Calculations on InPtAu2 (space group I4/mmm) with r2SCAN (remark: doubtful) yield a resistivity times mean free path, ρλ (along c) of 9.256 10⁻¹⁶ Ω m².